Computed values

With r2SCAN+rVV10 shifted to the HSE06 gap, we obtain for RaPb3Br8 (space group Pm-3m) an E_onset (direct absorption, α = 10/μm) of 4.02 eV, a direct contribution to the absorption coefficient at 589 nm of 0.00 per μm and an ideal solar cell efficiency for a 0.5 μm thick absorber with direct absorption only of 0.2 %.

With DFT-r2SCAN, we obtain for Al5P3BiSb (space group R3m) a wavenumber of the lowest-lying optical phonon at the Brillouin zone centre (negative if imaginary) of 36.03 cm-1.

With DFT-r2SCAN, we obtain for monoclinic Ca₈Mg₂Pd (space group C2/m, No. 12) a colour parameter L* of 86, an a* value of -3, a CIE 1976 b* coordinate of 18 and a colour coordinate C* (CIELAB) of 18.

Calculations on monoclinic C₁₀H₁₆Cl₃N₅Os (space group C2/c, No. 15) with r2SCAN+rVV10 yield an occupation n_5d per Os atom of 5.6, a mean energy of the filled osmium 5d states measured from the valence band edge of -4.10 eV, an occupation n_2p per C atom of 2.8, a mean energy of the filled carbon 2p states measured from the valence band edge of -4.84 eV, an occupation n_2p per N atom of 3.3 and a mean energy of the filled nitrogen 2p states measured from the valence band edge of -5.46 eV.

With DFT-r2SCAN, we obtain for NiPdSi2 (space group P21/m) a transition temperature Tc calculated with μ* set to 0.10 of 0.24 K and a transition temperature Tc calculated with μ* set to 0.16 of 0.00 K.

Calculations on orthorhombic ordered Mg₀.₂₅Zn₀.₇₅ (space group Pmmn, No. 59) with DFT-r2SCAN yield an Im ε_inter at ħω = 0.5 eV of 71, an Im ε_inter at ħω = 0.75 eV of 68, an Im ε_inter at ħω = 1 eV of 42, an Im ε_inter at ħω = 1.25 eV of 35, an Im ε_inter at ħω = 1.5 eV of 37 and an Im ε_inter at ħω = 2 eV of 36.

Calculations on monoclinic Li₂MgS₆Y₃ (space group C2/m, No. 12) (+0.75% shear strain between [001] and [010]) with r2SCAN+SOC yield an average DOS within approximately ±0.4 eV of the Fermi level of 0.228 states/eV per atom.

Calculations on monoclinic Cl₈EuTl₂ (space group P2/c, No. 13) with r2SCAN+rVV10 yield a DOS at EF of 0.40 per eV per atom.